Simulation summary

Crystal & Space group & Method & Result \\
\hline
HfTaSe & P4/nmm & r²SCAN+rVV10 & unit cell volume 119.3 Å³; number of formula units Z 2; volume per atom 19.88 Å³ \\
cubic NbW & Pm-3m & WC & cell volume V (Z = 1) 33.28 Å³ \\